With r2SCAN+rVV10, for the best-conducting or the mean polarisation, we obtain for NaSc2ZrO2N2 (space group R-3m) a photon energy at which transitions between bands give an ε2 of 1 for the best-conducting or the mean polarisation of 0.59 eV and an energy of the lowest plasmon for the best-conducting or the mean polarisation of 2.08 eV.